V2SiO4 [#227] was studied in r2SCAN+U, where its magnetic moment equals 0.00 μB/formula unit. Within r2SCAN+D4, SiH3Cl [#14] is found to have a total spin moment of 0.00 μB/formula unit. Within HSE06 hybrid DFT, Sr3CoBi2O9 [P-3m1] (remark: another spin order may be lower) is found to have a net magnetic moment of 3.01 μB per formula unit. Within r2SCAN meta-GGA, Ni6CuSn [P-6m2] is found to have a total spin moment of 2.55 μB/formula unit.